Simulation summary

* Ag2AsCl5 (P1): r²SCAN+rVV10 distance to the convex hull 60 meV atom⁻¹, cohesive energy (E_coh) 2.72 eV/atom, theoretical density 3.99 g/cm3
* F6Na2Np (C2): DFT-r2SCAN distance to the convex hull 6 meV atom⁻¹, cohesive energy (E_coh) 4.91 eV/atom, theoretical density 5.88 g/cm3, formation energy per atom including spin-orbit coupling -3.600 eV/atom
* AgAl11O17 (Cmcm): DFT-r2SCAN distance to the convex hull 44 meV atom⁻¹, cohesive energy (E_coh) 6.24 eV/atom, theoretical density 3.67 g/cm3
* Cs2I5Sb (I4mm): r²SCAN+rVV10 distance to the convex hull 43 meV atom⁻¹, cohesive energy (E_coh) 2.54 eV/atom, theoretical density 4.36 g/cm3, formation energy per atom including spin-orbit coupling -1.074 eV/atom
* C12H14CoN4O5Se2 (P-1): r²SCAN+rVV10 distance to the convex hull 312 meV atom⁻¹, cohesive energy (E_coh) 4.67 eV/atom, theoretical density 2.10 g/cm3
* Na2SrSnS4 (R3c): DFT-r2SCAN distance to the convex hull 19 meV atom⁻¹, cohesive energy (E_coh) 3.75 eV/atom, theoretical density 3.21 g/cm3, formation energy per atom including spin-orbit coupling -1.371 eV/atom; vs expt.: density = 3.248 g/cm³ (trigonal, calculated from X-ray cell)
* BrI3Pt (Cc): r²SCAN+rVV10 distance to the convex hull 7 meV atom⁻¹, cohesive energy (E_coh) 2.60 eV/atom, theoretical density 6.62 g/cm3, formation energy per atom including spin-orbit coupling -0.191 eV/atom
* (C10H6)(C8H4N2) (P-1): r²SCAN+rVV10 distance to the convex hull 379 meV atom⁻¹, cohesive energy (E_coh) 5.48 eV/atom, theoretical density 1.32 g/cm3